Sr$_{6}$Rh$_{2}$Pd in No. 162 / DFT (r2SCAN) / colour CIELAB (L*) 75 / colour CIELAB (a*) 2 / colour CIELAB (b*) 6 / colour CIELAB (C*) 7
Sc$_{3}$Pt$_{2}$Zn$_{9}$ in No. 71 / DFT (r2SCAN) / nearest neighbours (Zn–Zn) 2.40 Å / nearest neighbours (Pt–Zn) 2.59 Å / nearest neighbours (Sc–Zn) 2.89 Å
SrAcOsO$_{6}$ in No. 163 / DFT (r2SCAN) / nearest neighbours (Os–O) 1.89 Å / nearest neighbours (Ac–O) 2.49 Å / nearest neighbours (Sr–O) 2.52 Å
xenotime-type HoAsO$_{4}$, As$_{Ho}$ center / r²SCAN with HSE06 band edges (remark: further charges may be stable) / zero phonon line (electron capture at charge +1) 4.96 eV / relaxation energy (electron capture at charge +1) 0.78 eV / mean phonon energy (electron capture at charge +1) 76 meV / lower bound on the Huang Rhys factor (electron capture at charge +1) 10.4 / classical barrier to nonradiative capture (electron capture at charge +1) 5.55 eV / emission peak if radiative (electron capture at charge +1) 4.18 eV
zircon-type EuCrO$_{4}$, at 300 K / DFT (r2SCAN) / lattice thermal conductivity 6.0 W/(m K) / isotopically pure lattice thermal conductivity 6.1 W/(m K) / lattice thermal conductivity in 100 nm grains 4.0 W/(m K) / lattice thermal diffusivity 2.7 mm²/s / isochoric heat capacity 2.22 MJ/(m³ K) / heat capacity weighted anharmonic linewidth percent of frequency 2.7
Sr2YNbO6 in P21/c / DFT (r2SCAN) / band gap's slope at 300 K -0.62 meV/K / band gap's zero point shift -602 meV / band gap's shift at 300 K -703 meV / band gap's change from 0 to 300 K -101 meV / mean electronic permittivity 4.20
YbCmTe$_{3}$ in No. 63 / r²SCAN+rVV10 / site moments (Yb) -0.49 μB / site moments (Cm) 6.85 μB
ScRu3B4 in Cmcm / DFT (r2SCAN) / shear modulus 166 GPa / Young's modulus 414 GPa / Poisson ratio 0.25 / density 7.76 g/cm³ / hydrostatic bulk modulus 274 GPa / universal anisotropy index 0.13
monoclinic Li2Ba2USe5 in C2/m / r²SCAN+rVV10 / formation energy -1.90 eV/atom
CsCoIO$_{6}$ in No. 149 / r²SCAN shifted to the HSE06 gap / refractive index at 589 nm (across c) 2.06 / refractive index at 589 nm (along c) 1.85
La$_{5}$Ir$_{3}$Al$_{2}$ in No. 199 / DFT (r2SCAN) / magnetisation 0.037 T / spin polarisation at Fermi level 7 %
LaCuSe$_{2}$ in No. 14, (11$\bar{1}$) surface / DFT (r2SCAN) / surface energy 0.40 J/m2